DFT results

According to r2SCAN, Ba2Pd6AlSn (space group C2/m) has a per-atom electron population of the occupied Ba(5p) states of 6.0, a barium 5p band centre (filled states only, Fermi level at zero) of -13.57 eV, a per-atom electron population of the occupied Pd(4d) states of 9.5, a palladium 4d band centre (filled states only, Fermi level at zero) of -2.80 eV, a per-atom electron population of the occupied Al(3p) states of 2.2 and an aluminum 3p band centre (filled states only, Fermi level at zero) of -2.68 eV.
At the r2SCAN level, Sr2Pt4GeSb3 (space group P-4m2, no. 115) shows a ħω_p (intraband, unscreened) of 4.47 eV, a minimum unscreened plasma energy over polarizations of 3.15 eV, a position of the lowest plasmon resonance of 13.94 eV, a plasmonic FOM (−Re ε/Im ε) at 633 nm of 0.29, a solar absorptance at zero transmittance of 41 % and a luminous transmittance of a 10 nm thick film of 38 %.
According to r2SCAN, CdGaPS (space group R3m, no. 160) (remark: signs depend on the cell's orientation) has an electrooptic constant r33 of -2.93 pm/V, an electrooptic constant r22 of 1.59 pm/V, an electrooptic constant r51 of 1.28 pm/V and an electrooptic constant r13 of 0.99 pm/V.
According to r2SCAN+U, LaCu3O4 (space group Pm-3n, no. 223) has a per-atom electron population of the occupied La(5d) states of 1.3, a lanthanum 5d band centre (filled states only, Fermi level at zero) of -4.72 eV, a per-atom electron population of the occupied La(4f) states of 0.3, a lanthanum 4f band centre (filled states only, Fermi level at zero) of -3.28 eV, a per-atom electron population of the occupied Cu(3d) states of 9.4 and a copper 3d band centre (filled states only, Fermi level at zero) of -4.02 eV.
According to r2SCAN+rVV10, NaYGeCl6 (space group P-31c, no. 163) has an average net Bader charge per Na atom of 0.89 e, an average net Bader charge per Y atom of 2.18 e, an average net Bader charge per Ge atom of 1.20 e and an average net Bader charge per Cl atom of -0.71 e.
At the SevenNet-0 (machine-learned potential) level, Hf3Mn2Pd (space group P4/mmm, no. 123) ((110)-plane biaxial strain: -2%) shows a strain energy of 7.492 meV per atom and a mean in-plane stress σ∥ (positive = tensile) of -3.811 GPa.
According to r2SCANh, MnGa3Nb11WO36 (space group P1, no. 1) has a calculated energy gap of 2.54 eV.
According to r2SCAN+rVV10, SrPbBr4 (space group P2/m) has a minimum Pb–Br interatomic distance of 3.04 angstrom and a minimum Sr–Br interatomic distance of 3.04 angstrom.
According to PET-OMAD-S (machine-learned potential), Cd4ZnS3Se2 (space group R3m, no. 160) has a polycrystalline shear modulus in the Voigt-Reuss-Hill approximation of 17.82 GPa, a Hill-averaged Young's modulus of 48.53 GPa, an elastic stiffness constant C11 of 86.77 GPa, an elastic stiffness constant C12 of 45.63 GPa, an elastic stiffness constant C13 of 41.07 GPa and an elastic stiffness constant C33 of 97.46 GPa.
At the r2SCAN level, AgMg2WO6 (space group P1, no. 1) (at T = 600 K) shows a 50% quantile of the κL-weighted phonon frequency distribution of 52 cm-1 and a 90% quantile of the κL-weighted phonon frequency distribution of 150 cm-1.
At the HSE12s level, YAgAl (space group Imm2) shows a calculated energy gap of 0.00 eV.
According to r2SCAN, wurtzstannite copper zinc germanium sulfide has an ε(0) of 9.8.